Calculated properties

IrLi (space group P63/mmc, hexagonal) by phonons alone in PBEsol, at 300 K, with spin-orbit coupling -> phonon-limited resistivity at 300 K, with spin-orbit coupling 15.53 μΩ cm, mean free path of electrons at 300 K, with spin-orbit coupling 7.4 nm